First-principles data

formula & symmetry & functional & ΔH$_f$ [eV atom⁻¹] \\
\hline
Nb$_9$O$_{21}$(AsO$_4$) & C2 & r2SCAN meta-GGA & -2.75 \\